Simulation summary

According to r²SCAN, Pd$_3$Ni$_2$Co$_4$ in Immm, no. 71 has a near-Fermi-level density of states (DOS, window half-width ≈ 0.2 eV) of 0.676 states/eV per atom, a spin polarization around the Fermi energy of -60.60 % and a largest atomic spin magnetic moment of 2.088 Bohr magnetons.
At the r2SCAN+U level, CrMgO$_3$ in P-1, no. 2 shows a magnetic moment per atom of 0.40 μB/atom.
At the HSE06 + spin-orbit coupling level, p-type carriers in AlMgY in P-62m, no. 189 shows a maximum S²σ/τ at room temperature of 0.58 ×10¹⁰ W/(m K² s), a maximum S²σ/τ at 600 K of 2.6 ×10¹⁰ W/(m K² s) and a maximum S²σ/τ at 900 K of 4.0 ×10¹⁰ W/(m K² s).
At the r²SCAN level, a (010)-oriented surface of W$_2$Ta$_2$B in Cmcm, no. 63 shows a specific surface energy of 3.67 J m⁻².